Computed values

trigonal CoTc$_{2}$O$_{8}$ in P-3m1, trigonal by r²SCAN+U+rVV10 shifted to the HSE06 gap -> lowest photon energy with direct absorption coefficient α$_{dir}$ ≥ 1 μm⁻¹ 3.28 eV, calculated blueshift of the absorption onset from the bandgap 0.09 eV, lowest photon energy with direct absorption coefficient α$_{dir}$ ≥ 10 μm⁻¹ 3.50 eV, coefficient of direct absorption for 589 nm light 0.00 per μm, ideal solar conversion efficiency of a 0.5 micron thick PV cell without phonon-assisted absorption 2.3 %